DFT results

With PBEsol, we obtain for Al$_7$Ru$_9$ (space group Pm$\bar{3}$m) a volume of the conventional unit cell of 211.7 Å³ and a number of formula units Z of 1.
Calculations on cobalt diarsenide (CoAs$_2$) (space group Pa$\bar{3}$) with PBE yield a cell volume V (12 atoms) of 191.7 Å³.
Calculations on mercuric bromide (HgBr$_2$) (space group P4$_2$/nmc) with r2SCAN+D3(BJ) yield a unit-cell volume (6 atoms) of 198.2 Å³.
Calculations on In4GaSb2As3 (space group Cm) with PBEsol yield a cell volume of 589.1 Å³, a number of atoms in the cell of 20 and a volume per atom of 29.45 Å³.
With HSE06, we obtain for AgMn12Se12At (space group P1) a cell volume V (26 atoms) of 692.1 Å³.
Calculations on Zr2ReCo3 (space group C2/m) with r2SCAN yield a unit cell volume of 178.9 Å³ and a number of atoms in the cell of 12.
Calculations on HgNiYGe$_2$ (space group I$\bar{4}$m2) with PBEsol yield a unit-cell volume of 181.7 Å³, a number of formula units Z of 2 and a volume per atom of 18.17 Å³.
With vdW-DF3-opt1, we obtain for AlIn$_4$As$_4$Sb (space group R3m) a unit cell volume (hexagonal axes, 30 atoms) of 857.9 Å³.
With PBEsol, we obtain for CuPb2As3 (space group Cc) a volume of the conventional unit cell of 648.2 Å³, a number of formula units Z of 4 and a volume per atom of 27.01 Å³.
Calculations on CrSnS2 (space group P2/c) with r2SCAN yield a unit cell volume (Z = 2) of 166.2 Å³.
Calculations on PbMoTeO6 (space group P-421m) with r2SCAN yield a cell volume of 280.4 Å³, a number of atoms in the cell of 18 and a volume per atom of 15.58 Å³.
With PET-OMat-S (machine-learned potential), we obtain for VWSi4 (space group Amm2) a volume of the conventional unit cell (Z = 2) of 161.3 Å³.
Calculations on CsRbI2 (space group P4/mmm) with PBEsol yield a unit cell volume of 175.5 Å³ and a number of formula units Z of 1.
With AM05, we obtain for AlW (space group I4$_1$/amd) a volume of the conventional unit cell (Z = 4) of 118.2 Å³.
With r2SCAN, we obtain for GaPt (space group Pnma) a unit-cell volume (8 atoms) of 133.5 Å³.
Calculations on InPd$_2$As (space group Pmn2$_1$) with PET-OMAD-S (machine-learned potential) yield a volume of the unit cell of 139.3 Å³, a number of formula units Z of 2 and a volume per atom of 17.41 Å³.
With r2SCAN+U, we obtain for CoBa$_2$O$_4$ (space group P2$_1$/c) a volume of the conventional unit cell (28 atoms) of 475.2 Å³.
With r2SCAN+D3(BJ), we obtain for H$_2$InCl$_5$ (space group P1) a volume of the unit cell (Z = 1) of 189.3 Å³ and a volume per atom of 23.66 Å³.
With HSE06, we obtain for Co$_2$Lu$_3$YMg$_3$ (space group Pm) a unit cell volume (9 atoms) of 207.7 Å³.
With PBEsol, we obtain for Cd$_4$S$_2$SeTe (space group Amm2) a unit cell volume (16 atoms) of 445.6 Å³ and a volume per atom of 27.85 Å³.
Calculations on laihunite (Fe$_3$Si$_2$O$_8$) with r2SCAN+U yield a volume of the unit cell of 286.3 Å³ and a number of formula units Z of 2.
With MACE-MPA-0 (machine-learned potential), we obtain for Bi$_2$MgSrCs$_2$ (space group P$\bar{4}$m2) a unit cell volume of 266.4 Å³ and a number of formula units Z of 1.
With PBEsol, we obtain for ZnSe (space group Fm-3m) a unit cell volume of 146.9 Å³ and a number of atoms in the cell of 8.
With r2SCAN, we obtain for Pd$_3$Cs$_2$Se$_4$ (space group Fmmm) a unit cell volume of 1064 Å³ and a number of atoms in the cell of 36.